DFT results

compound; space group; theory; remark; proportion of the equilibrium particle surface occupied by the dominant facet type [%]
Sc5Hf5Ge6; Amm2; r2SCAN+rVV10; 36% if the elements aren't told apart; 25